Calculated properties

Crystal, Space group, Functional, Result
HoAuGe, P6₃mc, r2SCAN meta-GGA, ε′(633 nm) 24; ε_2 at 633 nm 30
Li₂NbVS₄, P6̄m2, r2SCAN meta-GGA, E_f -1.4 eV per atom
CeVSbO6, P-31c, r2SCAN+U, per-atom electron population of the occupied Ce(5d) states 1.2; centroid of the occupied Ce 5d PDOS (E_VBM = 0) -4.75 eV; per-atom electron population of the occupied Ce(4f) states 0.9; centroid of the occupied Ce 4f PDOS (E_VBM = 0) -2.43 eV; per-atom electron population of the occupied V(3d) states 3.0; centroid of the occupied V 3d PDOS (E_VBM = 0) -2.56 eV
PbCuAsO₄, P1̄, r2SCAN meta-GGA, cell volume per atom 15 Å^3/atom